Computed values

Calculations on Hf30Zr3.3O66.7 glass with r2SCAN+rVV10 (remark: a learned potential made the glass; this method failed its lab check; its conductivities tend to be low) yield a vibrational thermal conductivity at 600 K in the Allen–Feldman model of 1.04 W/(m·K).

Calculations on Ta15.7Hf15.1O69.3 glass with r2SCAN+rVV10 (remark: a learned potential made the glass; this method failed its lab check; its conductivities tend to be low) yield a vibrational thermal conductivity at 100 K in the Allen–Feldman model of 0.376 W/(m·K), a vibrational thermal conductivity at 150 K in the Allen–Feldman model of 0.513 W/(m·K), a vibrational thermal conductivity at 200 K in the Allen–Feldman model of 0.617 W/(m·K), a vibrational thermal conductivity at 250 K in the Allen–Feldman model of 0.696 W/(m·K), a vibrational thermal conductivity at 400 K in the Allen–Feldman model of 0.831 W/(m·K) and a vibrational thermal conductivity at 500 K in the Allen–Feldman model of 0.875 W/(m·K).

With r2SCAN+rVV10, we obtain for Si–Sr–O–N glass (27.3 at.% Si, 11.7 at.% Sr, 50 at.% O and 11 at.% N) (remark: a learned potential made the glass; this method failed its lab check; its conductivities tend to be low) a vibrational thermal conductivity at 100 K in the Allen–Feldman model of 0.371 W/(m·K), a vibrational thermal conductivity at 150 K in the Allen–Feldman model of 0.503 W/(m·K), a vibrational thermal conductivity at 200 K in the Allen–Feldman model of 0.597 W/(m·K), a vibrational thermal conductivity at 250 K in the Allen–Feldman model of 0.665 W/(m·K), a vibrational thermal conductivity at 400 K in the Allen–Feldman model of 0.787 W/(m·K) and a vibrational thermal conductivity at 500 K in the Allen–Feldman model of 0.831 W/(m·K).

Calculations on Sn20.8Ge8.5In4.8O65.9 glass with r2SCAN+rVV10 (remark: a learned potential made the glass; this method failed its lab check; its conductivities tend to be low) yield a vibrational thermal conductivity at 100 K in the Allen–Feldman model of 0.431 W/(m·K), a vibrational thermal conductivity at 150 K in the Allen–Feldman model of 0.575 W/(m·K), a vibrational thermal conductivity at 200 K in the Allen–Feldman model of 0.674 W/(m·K), a vibrational thermal conductivity at 250 K in the Allen–Feldman model of 0.743 W/(m·K), a vibrational thermal conductivity at 400 K in the Allen–Feldman model of 0.852 W/(m·K) and a vibrational thermal conductivity at 500 K in the Allen–Feldman model of 0.885 W/(m·K).

Calculations on Ta17.2Ga8.6Bi7.3O66.9 glass with r2SCAN+rVV10 (remark: a learned potential made the glass; this method failed its lab check; its conductivities tend to be low) yield a vibrational thermal conductivity at 600 K in the Allen–Feldman model of 0.716 W/(m·K).

Calculations on Mg15.4Al12.6Si12.6O59.4 glass with r2SCAN+rVV10 (remark: a learned potential made the glass; this method failed its lab check; its conductivities tend to be low) yield a vibrational thermal conductivity at 100 K in the Allen–Feldman model of 0.523 W/(m·K), a vibrational thermal conductivity at 150 K in the Allen–Feldman model of 0.779 W/(m·K), a vibrational thermal conductivity at 200 K in the Allen–Feldman model of 0.961 W/(m·K), a vibrational thermal conductivity at 250 K in the Allen–Feldman model of 1.09 W/(m·K), a vibrational thermal conductivity at 400 K in the Allen–Feldman model of 1.30 W/(m·K) and a vibrational thermal conductivity at 500 K in the Allen–Feldman model of 1.37 W/(m·K).

Calculations on Al26.1Sr17.4O56.5 glass with r2SCAN+rVV10 (remark: a learned potential made the glass; this method failed its lab check; its conductivities tend to be low) yield a vibrational thermal conductivity at 100 K in the Allen–Feldman model of 0.417 W/(m·K), a vibrational thermal conductivity at 150 K in the Allen–Feldman model of 0.571 W/(m·K), a vibrational thermal conductivity at 200 K in the Allen–Feldman model of 0.677 W/(m·K), a vibrational thermal conductivity at 250 K in the Allen–Feldman model of 0.751 W/(m·K), a vibrational thermal conductivity at 400 K in the Allen–Feldman model of 0.871 W/(m·K) and a vibrational thermal conductivity at 500 K in the Allen–Feldman model of 0.910 W/(m·K).

With r2SCAN+rVV10, we obtain for a-Ga-In-Zn-O (cation ratio Ga:In:Zn = 68:25:7) (remark: a learned potential made the glass; this method failed its lab check; its conductivities tend to be low) a vibrational thermal conductivity at 600 K in the Allen–Feldman model of 0.905 W/(m·K).

With r2SCAN+rVV10, we obtain for SiC0.695 glass (ρ = 2.348 g/cm³) (remark: a learned potential made the glass; this method failed its lab check; its conductivities tend to be low) a vibrational thermal conductivity at 100 K in the Allen–Feldman model of 0.390 W/(m·K), a vibrational thermal conductivity at 150 K in the Allen–Feldman model of 0.586 W/(m·K), a vibrational thermal conductivity at 200 K in the Allen–Feldman model of 0.715 W/(m·K), a vibrational thermal conductivity at 250 K in the Allen–Feldman model of 0.800 W/(m·K), a vibrational thermal conductivity at 400 K in the Allen–Feldman model of 0.924 W/(m·K) and a vibrational thermal conductivity at 500 K in the Allen–Feldman model of 0.959 W/(m·K).

With r2SCAN+rVV10, we obtain for amorphous B58Ge18Si18Zn6 oxide (remark: a learned potential made the glass; the cells have voids; this method failed its lab check; its conductivities tend to be low) a vibrational thermal conductivity at 600 K in the Allen–Feldman model of 0.613 W/(m·K).

With r2SCAN+rVV10, we obtain for Zr–Hf–O–N glass (21.2 at.% Zr, 15.3 at.% Hf, 44.4 at.% O and 19 at.% N) (remark: a learned potential made the glass; this method failed its lab check; its conductivities tend to be low) a vibrational thermal conductivity at 600 K in the Allen–Feldman model of 1.07 W/(m·K).

Calculations on Hf28.1Mg7.9O64 glass with r2SCAN+rVV10 (remark: a learned potential made the glass; this method failed its lab check; its conductivities tend to be low) yield a vibrational thermal conductivity at 600 K in the Allen–Feldman model of 1.01 W/(m·K).